[G0W0 with the Bethe-Salpeter equation (from r2SCAN)] MgBO₂F in Cmc2₁, No. 36: calculated optical energy gap from BSE on top of G0W0 = 7.22 eV, G0W0-BSE energy of the first direct exciton = 7.23 eV, calculated exciton binding energy included in the optical gap = 1.46 eV
[G0W0 with the Wannier-Mott model (from r2SCAN)] MgHg3S4 in I-42m (remark: with the binding by the Wannier-Mott model): calculated optical energy gap from BSE on top of G0W0 = 1.43 eV, G0W0-BSE energy of the first direct exciton = 1.43 eV